Calculated properties

Task: estimate the r²SCAN result for Mg3RhPt2In3 (space group P-62m).
Answer: Fermi-level density of states 0.36 per eV per atom

Q: What does r2SCAN+rVV10 give for BaBiPd (space group #187)?
A: The Fermi-level density of states is 0.69 per eV per atom.

Task: estimate the r²SCAN result for B6Fe22Ti (space group #225).
Answer: Fermi-level density of states 0.49 per eV per atom

Q: What does r²SCAN give for Co2Ir5La12 (space group #12)?
A: The Fermi-level density of states is 0.80 per eV per atom.

Task: estimate the r²SCAN result for Nb2V3Mo6 (space group C2/m).
Answer: Fermi-level density of states 0.62 per eV per atom

Q: What does r²SCAN give for Fe5Ir6Ga (space group Cmmm)?
A: The Fermi-level density of states is 0.25 per eV per atom.

Task: estimate the r²SCAN result for NiPt4V5 (space group #123).
Answer: Fermi-level density of states 0.69 per eV per atom

Task: estimate the r²SCAN result for TiWB4 (space group Immm).
Answer: Fermi-level density of states 0.30 per eV per atom